Simulation summary

We ran DFT-r2SCAN on CuPSe<sub>3</sub> (space group #136) and found that its elastic constant C<sub>11</sub> is 30.1 GPa, its elastic constant C<sub>12</sub> is 14.7 GPa, its elastic constant C<sub>13</sub> is 23.1 GPa, its elastic constant C<sub>33</sub> is 69.6 GPa, its elastic constant C<sub>44</sub> is 11.5 GPa and its elastic constant C<sub>66</sub> is 17.9 GPa.
When p-type carriers in α-beryllium sulfate is calculated with r2SCAN + spin-orbit coupling (remark: The holes are so heavy that they may hop rather than move in bands, which the calculation assumes), the thermoelectric power at 600 K and a carrier density of 1e+18 cm⁻³ is 914 μV K⁻¹, the thermoelectric power at 600 K and a carrier density of 1e+19 cm⁻³ is 716 μV K⁻¹, the thermoelectric power at 600 K and a carrier density of 1e+20 cm⁻³ is 517 μV K⁻¹ and the thermoelectric power at 600 K and a carrier density of 1e+21 cm⁻³ is 319 μV K⁻¹.
We ran r2SCAN+rVV10 on CF<sub>2</sub>Sc<sub>2</sub> (space group #164) and found that its density is 3.824 g/cm3, its mean nearest-neighbour distance is 2.210 angstrom, its cell parameter a is 3.302 angstrom and its avg. NN distance at the Sc site (6 neighbors) is 2.238 angstrom.
When FNb<sub>2</sub>O<sub>7</sub>Ta (space group #35) (no spin) is calculated with DFT-HSE06, the volume per atom is 12.1 Å^3/atom.
When La replacing Hf paired with La replacing Hf in HZO (HfZrO<sub>4</sub>) (space group #7) (an ordered alloy) is calculated with DFT-r2SCAN (remark: the host may rearrange around La_Hf–La_Hf(0); La_Hf–La_Hf can rearrange into a lower defect), the metastable donor level (1+/0) above E<sub>v</sub> is 0.00 eV and the metastable acceptor ionization energy (0/1−) is 0.32 eV.
When C11H10BrF3N2O3S (space group P-1) is calculated with r2SCAN+rVV10, the magnitude of the Br quadrupole coupling constant is 930 MHz and the frequency of the uppermost Br NQR line is 465 MHz.
When CuGa4MnSe8 (space group R3m) is calculated with PET-OMat-S (machine-learned potential), the volume per atom is 22.1 Å^3/atom.
When PuFeAl (space group P-62m) is calculated with DFT-r2SCAN (remark: the magnetic order is undecided), the largest atom-resolved magnetic moment is 4.91 Bohr magnetons, the magnetization is 0.70 T and the modulus of the electron spin polarization P(E<sub>F</sub>) is 51 %.
We ran DFT-r2SCAN on the zinc beryllium selenide ZnBeSe<sub>2</sub> (space group #122) and found that its Fröhlich polaron constant α of conduction electrons is 0.513, its binding energy of the electron polaron is 21 meV, its polaron mass for electrons is 0.30 m₀, its hole polaron coupling constant (Froehlich alpha) is 0.804, its E<sub>bind</sub> of the hole polaron is 33 meV and its effective longitudinal optical phonon frequency is 41 meV.
When NiPd<sub>12</sub>Au<sub>6</sub> intermetallic (space group #148) is calculated with DFT-r2SCAN, the electronic density of states N(E<sub>F</sub>) with SO coupling is 0.79 per eV per atom.
When the rubidium thallium rhenium fluoride RbTl<sub>2</sub>ReF<sub>8</sub> (space group #10) is calculated with DFT-HSE06, the theoretical min. direct gap is 1.81 eV.
When tetragonal Al4Ag2MoNb (space group P-4m2) is calculated with HSE12s, the density of states within about 0.2 eV of the Fermi energy is 0.410 states/eV per atom.
When CoO<sub>14</sub>S<sub>2</sub>Te<sub>2</sub>Y<sub>2</sub> (space group #2) is calculated with r2SCAN+U, the mean on-site interatomic force constant (IFC) for Y is 203 N/m, the mean on-site interatomic force constant (IFC) for Co is 192 N/m, the mean on-site interatomic force constant (IFC) for Te is 491 N/m, the mean on-site interatomic force constant (IFC) for S is 1233 N/m and the mean on-site interatomic force constant (IFC) for O is 302 N/m.
We ran DFT-r2SCAN on ZrO<sub>2</sub> with a largely disordered Pt<sub>3</sub>Zr metal gate, interfacial oxygen 7 nm⁻² (remark: a learned potential made the glass; this method failed its lab check) and found that its EWF is 5.111 eV.
When the mercury cadmium oxide HgCd<sub>5</sub>O<sub>6</sub> (space group #12) is calculated with DFT-r2SCAN, the g(E<sub>F</sub>) is 0.046 per eV per atom.
When Pt<sub>2</sub>AuAg<sub>3</sub> intermetallic (space group #164) is calculated with DFT-PBEsol (remark: without LO-TO splitting), the top zone-centre optical mode is 200 cm⁻¹.
We ran r2SCAN+U on K<sub>2</sub>N<sub>4</sub>NiO<sub>12</sub> (space group #9) and found that its ∂E<sub>g</sub>/∂p is -34.0 meV/GPa, its theoretical ∂E<sub>g</sub>/∂(ln V) is 0.70 eV, its theoretical dE_g^dir/d ln V is 0.58 eV, its logarithmic derivative of the magnetic moment with respect to volume is -0.02 and its incompressibility K is 20.6 GPa.
We ran r2SCAN+rVV10 on CaFe2O4-type BaDy<sub>2</sub>S<sub>4</sub> and found that its volume per atom is 25.4 Å^3/atom.
When YCu<sub>2</sub>Al intermetallic (space group #166) is calculated with DFT-r2SCAN, the g(E<sub>F</sub>) is 0.35 per eV per atom.
We ran r2SCAN+rVV10 on the yttrium scandium telluride Y<sub>3</sub>ScTe<sub>6</sub> (space group #148) and found that its mean atoms-in-molecules (AIM) basin volume for Y is 17.3 Å³, its mean atoms-in-molecules (AIM) basin volume for Sc is 11.7 Å³ and its mean atoms-in-molecules (AIM) basin volume for Te is 47.0 Å³.
We ran HSE06+D3(BJ) on AlGaS2 (space group Cm) and found that its theoretical bandgap energy is 2.44 eV.
We ran DFT-r2SCAN on Y<sub>2</sub>RuAl<sub>3</sub> intermetallic (space group #194) and found that its elastic constant C<sub>11</sub> is 172 GPa, its elastic constant C<sub>12</sub> is 63.0 GPa, its elastic constant C<sub>13</sub> is 65.5 GPa, its elastic constant C<sub>33</sub> is 212 GPa and its elastic constant C<sub>44</sub> is 78.8 GPa.
We ran r2SCAN+U on the scandium gallium chromium oxide ScGaCr<sub>2</sub>O<sub>6</sub> (space group #146) and found that its shortest Ga–O distance is 1.94 angstrom, its shortest Cr–O distance is 1.97 angstrom and its shortest Sc–O distance is 2.03 angstrom.
We ran DFT-PBEsol on the potassium barium mercury antimonide KBaHgSb (space group #215) and found that its energy at which optical absorption first reaches 10 per micrometre is 1.043 eV, its reflectance R at λ = 589 nm is 57.73 %, its n(589 nm) is 3.073, its n(193 nm) is 0.956 and its imaginary part of the refractive index at 193 nm is 1.610.